Simulation summary

| Crystal | Space group | Method | Result |
|---|---|---|---|
| AgAu<sub>5</sub>Cu | Imm2, #44 | DFT-PBEsol | volume of the conventional unit cell 227.2 Å³; number of atoms in the cell 14 |
| Ni2Mo3O8 | P63mc | BLYP | volume of the conventional unit cell 298.0 Å³; number of formula units Z 2 |